First-principles data

DFT (r2SCAN) gives antiperovskite Li3HS a unit-cell volume (Z = 1) of 54.55 Å³.